Calculated properties

tetragonal Cr<sub>2</sub>Fe<sub>4</sub>CoRu (P-4m2, no. 115), SL with (m, n) = (1, 1) by PET-OMat-S (machine-learned potential) => bulk elastic modulus 89 GPa